Formula & Symmetry & Method & Remark & E(α = 1 μm⁻¹) [eV] \\
\hline
Li2B2S5 & Cmcm & r2SCAN with independent particles and HSE06's gap, where absorption reaches 1 per μm & by direct transitions alone, 0.19 eV above the indirect gap & 3.61 \\